DFT results

With r2SCAN, we obtain for RbP<sub>4</sub>N<sub>7</sub> [Pnma, orthorhombic] a ⟨ħω_LO⟩ of 93 meV.
With r2SCAN, we obtain for benitoite (BaTiSi<sub>3</sub>O<sub>9</sub>) a ⟨ħω_LO⟩ of 67 meV.
With r2SCAN, we obtain for Sr<sub>2</sub>BiInO<sub>6</sub> [P2<sub>1</sub>/c, monoclinic] a ⟨ħω_LO⟩ of 52 meV.
With r2SCAN+rVV10 and r2SCAN, we obtain for ordered ZnTe<sub>0.8</sub>Se<sub>0.2</sub> [P3m1, trigonal] a ⟨ħω_LO⟩ of 26 meV.
Calculations on olivine magnesium orthogermanate with r2SCAN yield a ⟨ħω_LO⟩ of 79 meV.
With r2SCAN, we obtain for Ti<sub>3</sub>Ni<sub>4</sub>Sb<sub>4</sub> [I-42m, tetragonal] a ⟨ħω_LO⟩ of 35 meV.
Calculations on CdAlSbSe [R3m, rhombohedral] with r2SCAN+rVV10 and r2SCAN yield a ⟨ħω_LO⟩ of 26 meV.
With r2SCAN, we obtain for BiNbO4 [I41/a] a ⟨ħω_LO⟩ of 56 meV.
Calculations on neodymium oxyselenide (Nd<sub>2</sub>O<sub>2</sub>Se) [P-3m1, trigonal] with r2SCAN yield a ⟨ħω_LO⟩ of 49 meV.
Calculations on Ca2ZnBiAs [P21/m] with r2SCAN+rVV10 and r2SCAN yield a ⟨ħω_LO⟩ of 23 meV.
With r2SCAN+rVV10 and r2SCAN, we obtain for SiSeS [Ima2, orthorhombic] a ⟨ħω_LO⟩ of 59 meV.
With r2SCAN, we obtain for anosovite-type tantalum(V) nitride a ⟨ħω_LO⟩ of 85 meV.